Calculated properties

VASP (RPBE) predicts that the (0001) surface of osmium strained by +0.5% and held at 230 °C under a pressure of 10000 Pa has a lowest exchange energy E_ex with the second layer of 0.00 eV, a forward barrier of the O + H step of 1.49 eV, a barrier to reaction between OH and H of 0.96 eV and a base-10 logarithm of the cleaning time in seconds of 1.89.
Our DFT code (PBE) predicts that Pt3Sn on Ag(111) at 110 °C and +1.5% strain has a lowest exchange energy E_ex with the second layer of 0.22 eV, a M–CO stretching frequency of atop CO of 447 cm-1 and a C-O stretch freq. (CO, top site) of 2047 cm-1.